Simulation summary

With r²SCAN, we obtain for Ag₃Cu₃Ta₂Te₈ (space group R3m) a G of 15 GPa and a Young's modulus of 38 GPa.